DFT results

CuRh2Hf (space group No. 123) was studied in r²SCAN+SOC, where its mean atomic volume equals 14.6 Å3/atom.
Within r²SCAN+rVV10, NiAs-type TiAs (space group No. 194) is found to have a mean atomic volume of 17.5 Å3/atom.
cubic CaSiO3 perovskite was studied in r²SCAN, where its lowest Γ-point phonon frequency excluding acoustic modes (imaginary reported as negative) equals 233.9 1/cm, its ⟨ε∞⟩ equals 3.549, its n∞ (orientational average) equals 1.884 and its ne − no equals 0.000. When CaSiO3 (wollastonite, P-1) is measured, the refractive index is 1.632 (at 589 nm, single listed value). When CaSiO3 (wollastonite, triclinic, P-1) is measured, the size of the birefringence is 0.014 (at 589 nm, natural mineral).
A neutral native strontium interstitial (Sr_i) in CuSrTeO6 (space group No. 149) (relative to the pure elements, supercell of 27 atoms) was studied in r²SCAN+D3(BJ), where its defect formation enthalpy ΔHf equals -6.85 eV.
IrRuNb2O8 (space group No. 44) ((001) in-plane biaxial strain of +1%) was studied in PBEsol, where its mean atomic volume equals 11.2 Å3/atom.
Nb4CN (space group No. 12) was studied in PBEsol, where its lowest Γ-point phonon frequency excluding acoustic modes (imaginary reported as negative) equals 157.2 1/cm, its electron-phonon coupling strength λ equals 0.418 and its electron mean free path (EMFP) at 300 K equals 6.665 nm.
SrS2 (space group No. 15) was studied in r²SCAN+rVV10, where its me* (DOS) equals 2.0 m_0, its CB effective density of states at 300 K equals 7.3e+19 cm⁻³, its ΔE to next CB equals 0.17 eV, its hole effective mass mp* equals 1.3 m_0, its density-of-states mass md* for holes equals 3.3 m_0 and its Nv at 300 K equals 1.5e+20 cm⁻³.
Selenium on the cadmium site (SeCd) in BeCd4Se5 (space group No. 82) was studied in HSE06, where its (2+/+) double donor level above the valence band equals 0.15 eV, its (2+/+) double donor level below the conduction band equals 1.82 eV, its (+/0) donor level above the valence band equals 0.43 eV, its (+/0) donor level below the conduction band equals 1.54 eV, its (0/2−) transition level above the valence band equals 1.71 eV and its (0/2−) transition level below the conduction band equals 0.26 eV.
Within r²SCAN+U, CrCuTeO6 (space group No. 7) is found to have a rigidity modulus of 87 GPa and a Young's modulus E of 227 GPa.
Within G0W0+BSE, LaAlSe2 (space group Cm) (at 6 GPa) is found to have a median of the optical transition energies of 3.209 eV.
LaFeSn (space group P4/nmm) was studied in r²SCAN, where its EFG Vzz (Sn) equals -2.12 ×10²¹ V/m² and its ηQ(Sn) equals 0.29.
AlBa2Ge (space group No. 11) was studied in r²SCAN, where its elastic constant C46 equals 6.4 GPa.